[r2SCAN+rVV10] RbCe2S4 in Pnma: density of states at the Fermi energy = 1.52 per eV per atom
[r²SCAN] Sc4TeSe2 in Cmcm: density of states at the Fermi energy = 0.52 per eV per atom
[r²SCAN] YAgAuSi2 in I-4m2: density of states at the Fermi energy = 0.20 per eV per atom
[r²SCAN] Pt5Ga2 in Pnma: density of states at the Fermi energy = 0.43 per eV per atom
[r²SCAN] Ba3SrCu in P21/m: density of states at the Fermi energy = 0.73 per eV per atom
[r²SCAN] CaLa2Pd3 in P4/mmm: density of states at the Fermi energy = 0.55 per eV per atom
[r²SCAN] La2CuIn in Fm-3m: density of states at the Fermi energy = 0.88 per eV per atom
[r²SCAN] RbAu2Tl2 in C2/m: density of states at the Fermi energy = 0.40 per eV per atom
[r²SCAN] La2MgCu4Si3 in P-4m2: density of states at the Fermi energy = 0.42 per eV per atom
[r²SCAN] Ag3SeF8 in C222: density of states at the Fermi energy = 0.50 per eV per atom
[r²SCAN] CaAgGa2Al2 in P-3m1: density of states at the Fermi energy = 0.29 per eV per atom
[r²SCAN] Mn3Ni5 in Cmmm: density of states at the Fermi energy = 0.62 per eV per atom
[r²SCAN] YPtSi2 in Immm: density of states at the Fermi energy = 0.22 per eV per atom
[r²SCAN] CoNiAs4 in P2/m: density of states at the Fermi energy = 0.20 per eV per atom
[r²SCAN] CaCu2Al4 in Pnma: density of states at the Fermi energy = 0.32 per eV per atom
[r²SCAN] Fe2CoZn in P4/mmm: density of states at the Fermi energy = 0.42 per eV per atom
[r²SCAN] Ta2V4Si3C3 in C2/c: density of states at the Fermi energy = 0.54 per eV per atom
[r2SCAN+U] SrV2SbO8 in C2/m: density of states at the Fermi energy = 0.22 per eV per atom
[r²SCAN] Ni12PtGa3 in P4/mmm: density of states at the Fermi energy = 0.82 per eV per atom
[r2SCAN+U] TiO in P-62m: density of states at the Fermi energy = 0.10 per eV per atom
[r2SCAN+U+rVV10] CoIrCl6 in P1: density of states at the Fermi energy = 0.60 per eV per atom
[r²SCAN] LaCeGeSi in Amm2: density of states at the Fermi energy = 0.63 per eV per atom
[r²SCAN] MgTi2FeIr2Al2 in P-4m2: density of states at the Fermi energy = 0.48 per eV per atom
[r²SCAN] AgMn3Sn2S8 in R3m: density of states at the Fermi energy = 0.37 per eV per atom